Computed values

According to r2SCAN+rVV10, C14H15N5S2 [P-1] has a formation energy per atom of 0.02 eV per atom.
At the r2SCAN+rVV10 level, C$_{24}$H$_{24}$MnN$_{6}$O$_{8}$S$_{2}$ [P$\bar{1}$] shows a formation energy per atom of -0.28 eV per atom.
According to r2SCAN+rVV10, C36H30As2N2O4Pd [P-1] has a formation energy per atom of 0.00 eV per atom.
According to r2SCAN meta-GGA, La2Y2Ru [C2/m] has a formation energy per atom of -0.17 eV per atom.
At the r2SCAN meta-GGA level, Pt$_{2}$Ag$_{2}$Au$_{3}$ [C2/m] shows a formation energy per atom of -0.04 eV per atom.
According to HSE06+D3(BJ), Sc$_{2}$GeTe$_{4}$ [R$\bar{3}$m] has a formation energy per atom of -0.36 eV per atom.
According to r2SCAN+U, Ho$_{2}$Cu(SO$_{4}$)$_{2}$(TeO$_{3}$)$_{2}$ [P$\bar{1}$] has a formation energy per atom of -2.10 eV per atom.
At the r2SCAN+U+rVV10 level, Na5FeCl8 [Cmmm] shows a formation energy per atom of -1.79 eV per atom.
According to r2SCAN meta-GGA, trigonal silver fulminate (AgCNO) [R-3] has a formation energy per atom of 0.36 eV per atom.
According to HSE06 hybrid DFT, Ge$_{3}$SnS$_{3}$Te [Amm2] (remark: doubtful: it includes the strain energy of another functional's geometry) has a formation energy per atom of -0.11 eV per atom.
According to r2SCAN+U, NiAlBO₄ [Pnma, orthorhombic] has a formation energy per atom of -2.55 eV per atom.
According to r2SCAN meta-GGA, Li$_{4}$CrHf$_{3}$S$_{8}$ [R$\bar{3}$m] has a formation energy per atom of -1.59 eV per atom.
At the MS1 level, In2AsSb [Ima2] (remark: doubtful: it includes the strain energy of another functional's geometry) shows a formation energy per atom of -0.17 eV per atom.
At the r2SCAN+rVV10 level, LaCeO$_{2}$Br$_{2}$ [P4mm] shows a formation energy per atom of -3.28 eV per atom.
According to vdW-DF-C09, Ti$_{4}$MoRu$_{3}$ [P4/mmm] (remark: doubtful: it includes the strain energy of another functional's geometry) has a formation energy per atom of -0.61 eV per atom.
According to HSE06 hybrid DFT, SrNi$_{4}$O$_{8}$ [R$\bar{3}$m] has a formation energy per atom of -1.26 eV per atom.
At the r2SCAN meta-GGA level, CaCoOS [Cmc2$_{1}$] shows a formation energy per atom of -1.90 eV per atom.
According to r2SCAN+U, nickel selenate (NiSeO$_{4}$) [Pmn2$_{1}$] has a formation energy per atom of -0.93 eV per atom.
At the DFT-LDA level, Ta$_{2}$WVC$_{4}$ [Pmm2] shows a formation energy per atom of -0.20 eV per atom.
At the r2SCAN+rVV10 level, Ba$_{2}$GaBiO [P2$_{1}$/m] shows a formation energy per atom of -1.58 eV per atom.
At the r2SCAN meta-GGA level, Y$_{3}$IrAl$_{3}$Ge$_{2}$ [P$\bar{6}$2m] shows a formation energy per atom of -0.98 eV per atom.
According to PET-OMat-S (machine-learned potential), FeP2 [I4/mcm] has a formation energy per atom of -0.16 eV per atom. When FeP2 (Pnnm) is measured, the formation enthalpy is -46 kcal/mol (298 K).
According to r2SCAN+rVV10, La4AuSe3 [P2/c] has a formation energy per atom of -1.89 eV per atom.
At the DFT (PBEsol) level, ZrTiPt$_{10}$ [C2/m] shows a formation energy per atom of -0.66 eV per atom.
At the r2SCAN+rVV10 level, xilingolite (Pb$_{3}$Bi$_{2}$S$_{6}$) shows a formation energy per atom of -0.57 eV per atom.
According to r2SCAN meta-GGA, LaZrTiIr$_{2}$ [I$\bar{4}$m2] has a formation energy per atom of -0.84 eV per atom.
At the r2SCAN meta-GGA level, Hf3NiAu2Al3 [P-62m] shows a formation energy per atom of -0.67 eV per atom.
At the r2SCAN meta-GGA level, Sc$_{2}$FePt [P4/mmm] shows a formation energy per atom of -0.65 eV per atom.
At the r2SCAN meta-GGA level, Hf3NbRh2 [P4/mmm] shows a formation energy per atom of -0.62 eV per atom.
At the r2SCAN+rVV10 level, Ag2CuSnS4 [I-42m] shows a formation energy per atom of -0.29 eV per atom.
At the DFT-LDA level, kesterite Ag$_{2}$ZnSiS$_{4}$ (remark: doubtful: it includes the strain energy of another functional's geometry) shows a formation energy per atom of -0.57 eV per atom.
According to r2SCAN meta-GGA, CaReO$_{3}$ [R$\bar{3}$c] has a formation energy per atom of -2.29 eV per atom.